Calculated properties

| compound | space group | theory | result |
|---|---|---|---|
| Pnma PdSi(011) on C2/c SnNb2O6(100) | - | r²SCAN+rVV10 | closest atomic contact across the interface 1.67 Å; interfacial dipole 1.12 eV |
| CoNi12Sb3 | P4/mmm | DFT-r2SCAN | Fermi-level density of states g(E$_{F}$) in the presence of SOC 0.85 per eV per atom |